| Compound | Space group | Theory | Remark | Result |
|---|---|---|---|---|
| AgInSTe | I212121 | rev-vdW-DF2 | - | unit-cell volume (Z = 4) 472.9 Å³ |
| SnTeS4 | No. 10 | rVV10 | - | unit cell volume 146.5 Å³; number of atoms in the cell 6; volume per atom 24.42 Å³ |
| AgCuAu6Sc4 | No. 107 | PBEsol | - | conventional cell volume 419.9 Å³; number of formula units Z 2 |
| AlGa8Ni6 | No. 148 | MACE-MPA-0 (machine-learned potential) | - | volume of the unit cell (hexagonal axes, 45 atoms) 636.1 Å³ |
| NbAl2 | No. 191 | PBEsol | - | conventional cell volume 48.01 Å³; number of formula units Z 1 |
| BeZn2Se3 | No. 44 | HSE06 | - | cell volume V 251.4 Å³; number of formula units Z 2; volume per atom 20.95 Å³ |
| AgAlAsO4F | No. 52 | r²SCAN+rVV10 | - | volume of the unit cell (64 atoms) 802.6 Å³ |
| Al2Au2S3Te | No. 5 | PBEsol | doubtful: two programs disagree under PBEsol | cell volume 358.5 Å³; number of atoms in the cell 16; volume per atom 22.40 Å³ |
| AgCo2Zr2 | No. 71 | EAM (force field) | doubtful: it relaxed to a cell whose proportions differ from the given one's by over 8% | unit cell volume 167.7 Å³; number of atoms in the cell 10 |
| Mn2MgCaO4 | No. 65 | r2SCAN | - | cell volume V (16 atoms) 176.6 Å³ |
| MoTi3Zr2C6 | No. 123 | PBEsol | - | conventional cell volume 131.1 Å³; number of formula units Z 1; volume per atom 10.92 Å³ |
| YAsO3 | R3m | r2SCAN | - | volume of the conventional unit cell (hexagonal axes, 15 atoms) 260.7 Å³ |
| lanthanum diiodide (LaI2) | No. 164 | r²SCAN+D4 | - | unit cell volume (3 atoms) 122.5 Å³; volume per atom 40.84 Å³ |
| magnesium aluminate (MgAl2O4) | No. 63 | r²SCAN0 | - | unit cell volume (Z = 4) 233.6 Å³ |
| BaSn | Cmcm | PET-OMat-S (machine-learned potential) | - | conventional cell volume 326.4 Å³; number of atoms in the cell 8 |
| chalcopyrite copper gallium diselenide | - | PBEsol | - | unit-cell volume 344.4 Å³; number of atoms in the cell 16; volume per atom 21.53 Å³ |
| In3Ni4 | No. 139 | PBEsol | - | conventional cell volume 208.8 Å³; number of formula units Z 2 |
| Mg2NiP2 | P21/m | r²SCAN+rVV10 | - | unit cell volume 170.6 Å³; number of formula units Z 2 |
| GeTiO3 | No. 99 | PBE | - | volume of the unit cell (5 atoms) 66.16 Å³; volume per atom 13.23 Å³ |
| InTe2 | I4/m | r²SCAN+rVV10 | - | cell volume V (72 atoms) 2450 Å³ |
| zirconium silicate (ZrSiO4) | No. 3 | MACE-MPA-0 (machine-learned potential) | - | unit cell volume (Z = 3) 310.1 Å³ |
| Hg4MgS5 | No. 119 | PBE | - | unit cell volume 528.4 Å³; number of atoms in the cell 20; volume per atom 26.42 Å³ |
| ZnSc2GdN | No. 123 | HISS | - | cell volume 94.20 Å³; number of formula units Z 1 |
| InTa3 | No. 223 | LDA | - | unit cell volume (Z = 2) 141.8 Å³ |